Simulation summary

- SnMoSe4 (Cm), at 2 GPa: HSE06 calculated bandgap 0.00 eV